DFT results

ZnAl$_{2}$O$_{4}$ spinel was studied in BLYP, where its highest phonon at Γ with LO-TO splitting equals 778 cm⁻¹.

spinel ZnCr$_{2}$S$_{4}$ was studied in revPBE, where its highest phonon at Γ with LO-TO splitting equals 363 cm⁻¹.

Within RPBE, hcp Mg (P63/mmc) (remark: the same as without the splitting, since it has no polar mode) is found to have a highest phonon at Γ with LO-TO splitting of 243 cm⁻¹.

As measured, AlSb (F-43m) has a zone-centre LO phonon of 340 cm⁻¹ (single crystal, 300 K, p-type, infrared reflectivity). Within r2SCAN+D3, AlSb is found to have a highest phonon at Γ with LO-TO splitting of 339 cm⁻¹ and a LO phonon at Γ of 339 cm⁻¹.

rhombohedral Sc$_{3}$CrO$_{6}$ (No. 148) was studied in PBE, where its highest phonon at Γ with LO-TO splitting equals 692 cm⁻¹.